First-principles data

compound, symmetry, functional, remark, result
BiSbSe₂, P3m1, PBE+D3(BJ), -, unit cell volume (Z = 3) 335.6 Å³
PtCoGe₂Si₂, R3̄m, PBEsol, -, unit cell volume (hexagonal axes) 272.6 Å³; number of atoms in the cell 18; volume per atom 15.14 Å³
Ru₂Sm₂O₇, Fd3̄m, r2SCAN, -, unit cell volume (88 atoms) 1090 Å³
pyrite-type IrO₂, -, revPBE, -, unit cell volume 120.6 Å³; number of formula units Z 4
NaCu₁₁P₄O₁₆, Cm, r2SCANh, -, unit cell volume 747.5 Å³; number of formula units Z 2; volume per atom 11.68 Å³
SnGe4Si, P3m1, MACE-MPA-0 (machine-learned potential), -, unit cell volume 147.9 Å³; number of atoms in the cell 6; volume per atom 24.65 Å³
Sn₂Sc₂Mg, P4/mbm, r2SCAN, -, unit cell volume (10 atoms) 233.4 Å³
Zn₂MgO₃, P3̄m1, SevenNet-0+D3(BJ) (machine-learned potential), -, unit cell volume (6 atoms) 58.45 Å³
Ni₂RuMo, I4̄m2, MACE-MPA-0 (machine-learned potential), -, unit cell volume 102.8 Å³; number of formula units Z 2; volume per atom 12.85 Å³
NaYS2, R-3m, PBEsol, -, unit cell volume (hexagonal axes) 265.0 Å³; number of atoms in the cell 12; volume per atom 22.09 Å³
Ge₂Bi₂Te₅, Cm, LDA, -, unit cell volume (Z = 2) 560.5 Å³
zinc-blende SiGe, F-43m, AFQMC, -, unit cell volume (8 atoms) 169.1 Å³
Pt₂SrGe, P6₃/mmc, r2SCAN, -, unit cell volume 175.2 Å³; number of atoms in the cell 8
SnHgSTe, P4/mmm, PBE, -, unit cell volume 109.1 Å³; number of atoms in the cell 4; volume per atom 27.27 Å³
Pb4SnS5, R-3m, PET-OMAD-S (machine-learned potential), -, "unit cell volume (hexagonal axes, Z = 3) 758.9 Å³"
pyrite-type PdS₂, -, MACE-MPA-0 (machine-learned potential), -, unit cell volume 208.3 Å³; number of formula units Z 4
AlScF₆, Fm3̄m, PBEsol, -, unit cell volume 444.7 Å³; number of atoms in the cell 32; volume per atom 13.90 Å³
AuPdZr₄, Cmmm, EAM (force field), -, unit cell volume 259.1 Å³; number of atoms in the cell 12
Sr2Ir2SnSi, P4mm, mBEEF, doubtful: it relaxed to a cell whose proportions differ from the given one's by over 8%, unit cell volume (6 atoms) 154.0 Å³; volume per atom 25.67 Å³
Cu₃K₄O₄, Immm, r2SCAN, -, unit cell volume 574.9 Å³; number of atoms in the cell 22
Al₄Co₅Mn, R3̄m, r2SCAN, -, unit cell volume (hexagonal axes) 342.3 Å³; number of atoms in the cell 30; volume per atom 11.41 Å³
GaAl₃As₄, Pm3̄m, GFN1-xTB (tight binding), -, unit cell volume 137.5 Å³; number of formula units Z 1; volume per atom 17.19 Å³
TiScNaO₄, Pmc2₁, r2SCAN, -, unit cell volume 307.4 Å³; number of atoms in the cell 28; volume per atom 10.98 Å³
PdIn₂Au₂Sb, R3m, HSE06, -, unit cell volume (hexagonal axes) 407.8 Å³; number of formula units Z 3